Calculated properties

Ni₁₂AlAs₃ (P4/mmm, tetragonal)
functional: r2SCAN
DOS(E_F): 0.61 per eV per atom

Ti₃CrRu₄ (P4/mmm, tetragonal)
functional: r2SCAN
DOS(E_F): 0.33 per eV per atom

Y₂Pt₆P (R3̄m, rhombohedral)
functional: r2SCAN
DOS(E_F): 0.28 per eV per atom

Sc₂RuGa₂ (C2/m, monoclinic)
functional: r2SCAN
DOS(E_F): 0.39 per eV per atom